formula; space group; theory; result
Hf2MoPd; P4/mmm, No. 123; hybrid DFT (HSE06); cell volume (4 atoms) 72.65 Å³
LiPt2Cu3; Pmmm, No. 47; DFT (r2SCAN); "cell volume V 153.8 Å³; number of formula units Z 2"
NbPdB; Pnma; DFT (r2SCAN); "volume of the conventional unit cell 151.1 Å³; number of formula units Z 4"
HfTiMoCo; P4mm, No. 99; DFT (PBEsol); "unit cell volume (Z = 1) 60.89 Å³; volume per atom 15.22 Å³"
NaH3ZnO3; P42bc, No. 106; hybrid DFT (HSE06); volume of the conventional unit cell (64 atoms) 629.8 Å³
PtAgAu2; Cm, No. 8; DFT (r2SCAN); "unit cell volume 134.2 Å³; number of atoms in the cell 8"
SrZrSi2O7; C2, No. 5; vdW-DF3-opt2; unit cell volume (Z = 2) 286.0 Å³
2H-InAgO2; P63/mmc, No. 194; hybrid DFT (HSE06); "unit cell volume 118.7 Å³; number of atoms in the cell 8"
MgAuInSe2; P21/m, No. 11; r2SCAN+rVV10; "cell volume 1888 Å³; number of atoms in the cell 80"
InSnSb; P63mc, No. 186; DFT (PBEsol); "cell volume 172.9 Å³; number of formula units Z 2"
orthorhombic strontium stannate; Pnma, No. 62; MACE-MPA-0 (machine-learned potential); "cell volume V 274.3 Å³; number of atoms in the cell 20"
Sc6AuC4; Cmcm, No. 63; DFT (r2SCAN); "unit cell volume (Z = 4) 675.8 Å³; volume per atom 15.36 Å³"